Calculated properties

r2SCAN+U run on monoclinic Ba2GdMoO6 [C2/m] finished: TCW = -3.6 K
r2SCAN+U run on monoclinic Tl2SrFe3F12 [C2/m] finished: TCW = -182 K
r2SCAN+rVV10 run on monoclinic Na2AgOsCl8 [P2/m] finished: TCW = -170 K
r2SCAN meta-GGA run on Rb3TlRu2O8 [P-3m1] finished: TCW = -18 K
r2SCAN meta-GGA run on cubic Sr2HfTcO6 [Fm-3m] finished: TCW = -430 K
r2SCAN meta-GGA run on rhombohedral Sc6RhO12 [R-3] finished: TCW = 16 K
r2SCAN+U run on rhombohedral ZnMnSn2O6 [R3] finished: TCW = -7.5 K
r2SCAN+U run on orthorhombic CoCrF5 [Immm] finished: TCW = -66 K
r2SCAN meta-GGA run on monoclinic Ba2Mn2As2O [C2/m] finished: TCW = -1640 K
r2SCAN meta-GGA run on tetragonal V3Fe [P4/mmm] finished: TCW = -2460 K
r2SCAN+U run on monoclinic La2MgMoO6 [P2_1/c] finished: TCW = -1.3 K
r2SCAN+U run on monoclinic NiPdGaF6 [C2/c] finished: TCW = -25 K
r2SCAN+U run on trigonal KPbCrF6 [P-31c] finished: TCW = 0.15 K
r2SCAN meta-GGA run on tetragonal Ba2Cr2OSe2F2 [I4/mmm] finished: TCW = -535 K, total magnon bandwidth W_mag = 117 meV, spin-wave velocity along the fastest direction = 27 km/s
r2SCAN+U+rVV10 run on triclinic MnSb2F12 [P-1] finished: TCW = -5.5 K
r2SCAN+rVV10 run on monoclinic Y4MnSe7 [Cm] finished: TCW = -25 K